Simulation summary

compound; symmetry; theory; remark; result
Pb2BO3Br; P321; mBEEF; -; unit cell volume (7 atoms) 151.2 Å³
Cr-Pt-Ag-Au compound Cr2Pt2AgAu3; #69; MACE-MPA-0 (machine-learned potential); -; unit cell volume (Z = 4) 533.0 Å³
AlGe2LaO7; #14; r2SCAN; -; "unit cell volume 549.1 Å³; number of formula units Z 4"
Cs5Ir14O28 (cesium iridium oxide); #174; r2SCAN; -; "unit cell volume (Z = 1) 830.0 Å³; volume per atom 17.66 Å³"
YNiSn3; Cmmm; r2SCAN; -; unit cell volume (Z = 4) 461.0 Å³
NP3Sc4; #221; HSE06; -; unit cell volume (Z = 1) 135.8 Å³
GdCuAl4; Cmcm; r2SCAN; -; unit cell volume (24 atoms) 421.0 Å³
InO2SY; #99; PBEsol; -; unit cell volume (Z = 1) 87.17 Å³
Zr3Al; Pm-3m; RPBE; -; "unit cell volume (4 atoms) 85.92 Å³; volume per atom 21.48 Å³"
Fe-Al compound FeAl; #166; PBEsol; not the ground state; unit cell volume (hexagonal axes, Z = 3) 75.77 Å³
Mn-Fe-Co compound Mn2Fe2Co; #160; PBEsol; -; "unit cell volume (hexagonal axes) 150.8 Å³; number of formula units Z 3"
Ca7LaLi4N8Ni4; #81; r2SCAN; -; "unit cell volume 367.7 Å³; number of formula units Z 1; volume per atom 15.32 Å³"
K8Se4Te2Zn; #82; HSE06+D3; -; "unit cell volume 878.7 Å³; number of formula units Z 2; volume per atom 29.29 Å³"
Nb4ZrN5 (niobium zirconium nitride); #166; LDA; -; "unit cell volume (hexagonal axes) 317.3 Å³; number of formula units Z 3"
AlOI; Pca21; PBE; -; unit cell volume (Z = 4) 300.5 Å³
Mg3HgZnS5; R3m; HSE06; -; "unit cell volume (hexagonal axes) 681.8 Å³; number of atoms in the cell 30"
InGa2Al3P6 (indium gallium aluminum phosphide); #6; PBEsol; -; "unit cell volume (Z = 1) 252.9 Å³; volume per atom 21.07 Å³"
NaFeO2 (sodium iron oxide); #122; r2SCAN+U; -; "unit cell volume 215.0 Å³; number of formula units Z 4; volume per atom 13.44 Å³"
BeTiIrAl; F-43m; PET-OMat-S (machine-learned potential); -; "unit cell volume 216.1 Å³; number of atoms in the cell 16"
RbMgTlF4 (rubidium magnesium thallium fluoride); #107; PET-OMat-S (machine-learned potential); -; "unit cell volume 240.9 Å³; number of formula units Z 2"
Nb-Mo-Al compound NbMo3Al4; #6; r2SCAN+rVV10; -; "unit cell volume (Z = 1) 123.6 Å³; volume per atom 15.45 Å³"
CsLiAg2Te2 (cesium lithium silver telluride); #164; r2SCAN; -; "unit cell volume 177.9 Å³; number of formula units Z 1"
Ta-W-Co compound TaWCo6; #187; WC; -; "unit cell volume (8 atoms) 91.03 Å³; volume per atom 11.38 Å³"
Zr-Cu compound Zr4Cu3; #139; MACE-MPA-0 (machine-learned potential); -; unit cell volume (14 atoms) 257.9 Å³
Se; #136; rVV10; -; "unit cell volume 113.9 Å³; number of atoms in the cell 4; volume per atom 28.47 Å³"
inverse perovskite Ba3OPb; -; PBE; -; "unit cell volume 168.1 Å³; number of formula units Z 1; volume per atom 33.61 Å³"
InAlN2; I-42d; r2SCAN; -; "unit cell volume 203.6 Å³; number of formula units Z 4; volume per atom 12.73 Å³"
RbMnSb (rubidium manganese antimonide); #129; r2SCAN; -; "unit cell volume 191.3 Å³; number of formula units Z 2; volume per atom 31.89 Å³"
Ir-Cd compound Ir2Cd3; #164; BEEF-vdW; -; "unit cell volume 102.1 Å³; number of atoms in the cell 5"
B2Ba2O6Sr; #12; HSE06; -; "unit cell volume 324.7 Å³; number of atoms in the cell 22"
Ca-Ag-Ga compound Ca2AgGa; #123; LDA; -; "unit cell volume 90.83 Å³; number of atoms in the cell 4"
alpha-MnO4S; -; r2SCAN; -; unit cell volume (24 atoms) 288.2 Å³